DFT results

crystal  space group  theory  result
tetragonal Rb2Cu2TiS4  P4_2/mcm  rVV10  volume of the conventional unit cell 418.3 Å³; number of atoms in the cell 18
NiSe2  Pbca  r2SCAN+rVV10  unit-cell volume (Z = 4) 204.1 Å³
orthorhombic NiPtAl  Pnma  mBEEF  cell volume (Z = 4) 152.1 Å³
C15 NbCo2  -  r2SCAN+SOC  conventional cell volume 297.4 Å³; number of formula units Z 8; volume per atom 12.39 Å³
trigonal Na2F  P-3m1  PET-MAD-S 1.6 (machine-learned potential)  unit-cell volume (Z = 1) 59.41 Å³
rhombohedral Zn2GaAl3O8  R-3m  DFT-r2SCAN  unit cell volume (hexagonal axes) 405.9 Å³; number of formula units Z 3
monoclinic Na3Sc2NpSe6  C2/m  DFT-r2SCAN  volume of the unit cell 586.1 Å³; number of formula units Z 2
tetragonal TiVO4  I-4m2  DFT-PBEsol  unit cell volume 131.4 Å³; number of formula units Z 2
trigonal Ca2H2Te  P-3m1  DFT-r2SCAN  unit cell volume 106.6 Å³; number of atoms in the cell 5; volume per atom 21.32 Å³
Ba2BiNbO6  R-3  DFT-r2SCAN  cell volume V (hexagonal axes) 473.4 Å³; number of formula units Z 3
Ca4P2HI  R-3m  MS-B86bl  unit cell volume (hexagonal axes) 647.5 Å³; number of atoms in the cell 24
tetragonal Ba4Zn6TlInSn8  I-42m  HSE03  unit cell volume (40 atoms) 1097 Å³
rhombohedral ordered Ga0.5Al0.5N  R3m  DFT-PBEsol  unit cell volume (hexagonal axes) 131.1 Å³; number of atoms in the cell 12
α-Ga2O3  R-3c  MACE-MPA-0 (machine-learned potential)  unit cell volume (hexagonal axes, 30 atoms) 298.8 Å³; volume per atom 9.960 Å³
monoclinic Ir3Ni7  C2/m  DFT-PBEsol  volume of the unit cell (Z = 2) 230.7 Å³
rhombohedral GeZrN2  R-3m  DFT-PBE  unit cell volume (hexagonal axes, 12 atoms) 157.2 Å³